Simulation summary

Task: estimate the r²SCAN+SOC result for TiPt2Ga (space group P63/mmc).
Answer: unit cell volume (Z = 2) 127.6 Å³ and volume per atom 15.95 Å³

Q: What does HSE give for monoclinic AlTaO$_4$ (space group C2/m)?
A: The unit cell volume (Z = 4) is 281.3 Å³.